Computed values

crystal, space group, system, method, isochoric heat capacity [MJ/(m³ K)]
CoSeO4·H2O, "C2/c, no. 15", at 300 kelvin, r2SCAN+U, 2.42
Cs2UO2Cl4, C2/m, at 300 K, r2SCAN+rVV10, 1.33
CsMn2V2O7Cl, "Pma2, no. 28", at 300 kelvin, r2SCAN+U, 1.92
CdThMo3O12, P63/m, at 300 K, r2SCAN, 2.01
CaCoSi4O10, "Ccce, no. 68", at 300 kelvin, r2SCAN+U, 2.10
NASICON-type CaTi4(PO4)6, -, at 300 kelvin, r2SCAN, 2.08